DFT results

Within Slack's formula on r2SCAN's elastic constants, Ruddlesden–Popper O₇Sn₂Sr₃ (Cmc2₁) is found to have a lattice thermal conductivity at 300 K by Slack's formula of 4.8 W/(m K).